Computed values

| formula | space group | functional | result |
|---|---|---|---|
| Sr$_2$UCoO$_6$ | No. 225 | PET-OMat-S (machine-learned potential) | volume of the unit cell 569.4 Å³; number of atoms in the cell 40 |
| BeZnSn$_2$As$_4$ | No. 121 | PET-MAD-S 1.6 (machine-learned potential) | volume of the unit cell (Z = 2) 381.2 Å³; volume per atom 23.82 Å³ |
| Ta2O5 | Cmmm | GGA-PBEsol | volume of the unit cell (Z = 2) 190.2 Å³ |
| ZnCdPb$_2$P$_3$As | No. 1 | r²SCAN | volume of the unit cell 208.9 Å³; number of atoms in the cell 8 |